DFT results

Compound, Theory, Remark, Result
triclinic HfZrO4 (101) [baddeleyite (-101)]/monoclinic Te2O5 (001) interface, r2SCAN+rVV10 with HSE06 band edges, -, Ev(film) - Ev(substrate) 0.04 eV; Ec(film) - Ec(substrate) 2.08 eV
"cubic RbCl (100)/rock-salt LuN (100) interface, lattice match 2", r2SCAN+rVV10 with HSE06 band edges, -, Ev(film) - Ev(substrate) -4.02 eV; Ec(film) - Ec(substrate) 1.21 eV
rhombohedral SbI3 (0001)/monoclinic LuNbO4 (22-1) interface, r2SCAN+rVV10 with HSE06 band edges, -, Ev(film) - Ev(substrate) 2.27 eV; Ec(film) - Ec(substrate) -0.75 eV
half-Heusler LiAlSi (110)/cubic BaSnO3 (110) interface, r2SCAN+rVV10 with HSE06 band edges, -, Ev(film) - Ev(substrate) 3.16 eV; Ec(film) - Ec(substrate) 1.04 eV
orthorhombic KCuO2 (010)/cubic CaSe (100) interface, r2SCAN+rVV10 with HSE06 band edges, -, Ev(film) - Ev(substrate) 0.0309 eV; Ec(film) - Ec(substrate) 0.127 eV
rhombohedral Bi2GeTe4 (0001)/cubic Ar (111) interface, r2SCAN+rVV10 with HSE06 band edges, -, Ev(film) - Ev(substrate) 5.93 eV
P-4m2 AlInP2(100) [zincblende (110)] on Fdd2 Au2O3(110), r2SCAN+rVV10 with HSE06 band edges, -, Ev(film) - Ev(substrate) 0.09 eV
P4/nmm SrHCl(001) on P-43m Cu3VSe4(100), r2SCAN+rVV10 with HSE06 band edges, -, Ev(film) - Ev(substrate) -1.83 eV; Ec(film) - Ec(substrate) 1.52 eV
tetragonal HgCdTe2 (100) [zincblende (110)]/zircon-type TbVO4 (100) interface, r2SCAN+rVV10 with HSE06 band edges, 4f levels left out, Ev(film) - Ev(substrate) 3.62 eV; Ec(film) - Ec(substrate) -0.403 eV
perovskite LaRhO3 (100)/cubic AlP (110) interface, r2SCAN+rVV10 with HSE06 band edges, -, Ev(film) - Ev(substrate) 0.05 eV; Ec(film) - Ec(substrate) -0.07 eV
"zinc-blende ZnTe (110)/antifluorite Na2Te (111) interface, lattice match 2", r2SCAN+rVV10 with HSE06 band edges, -, Ev(film) - Ev(substrate) 0.132 eV; Ec(film) - Ec(substrate) -0.554 eV
F-43m AlAs(110) on F-43m GaN(110), r2SCAN+rVV10 with HSE06 band edges, -, Ev(film) - Ev(substrate) 1.22 eV; Ec(film) - Ec(substrate) 0.197 eV
monoclinic Y2GeO5 (10-1)/orthorhombic Ag3PS4 (100) interface, r2SCAN+rVV10 with HSE06 band edges, -, Ev(film) - Ev(substrate) -2.15 eV; Ec(film) - Ec(substrate) 1.42 eV
F-43m InAs(111)A on R-3m Bi2GeTe4(0001), r2SCAN+rVV10 with HSE06 band edges, -, Ev(film) - Ev(substrate) 0.116 eV; Ec(film) - Ec(substrate) 0.0636 eV
monoclinic Y2GeO5 (10-1)/cubic KBr (100) interface, r2SCAN+rVV10 with HSE06 band edges, -, Ev(film) - Ev(substrate) -0.09 eV; Ec(film) - Ec(substrate) 0.26 eV
cubic Ge (110)/tetragonal Si3Ge (112) [diamond structure (110)] interface, r2SCAN+rVV10 with dielectric-dependent hybrid r2SCAN band edges, not checked against measurements, Ev(film) - Ev(substrate) 0.59 eV; Ec(film) - Ec(substrate) 0.41 eV